crystal; space group; theory; result
Au4Pt5; I4/mmm; GGA-PBEsol; cell volume V (Z = 2) 285.4 Å³
silver aluminium selenide; R-3m; HSE; "cell volume V (hexagonal axes, 12 atoms) 279.6 Å³; volume per atom 23.30 Å³"
h-terbium indate; -; vdW-DF-cx; cell volume V (30 atoms) 422.7 Å³
Be3ZnO4; I-42m; r²SCAN; "cell volume V 127.5 Å³; number of formula units Z 2"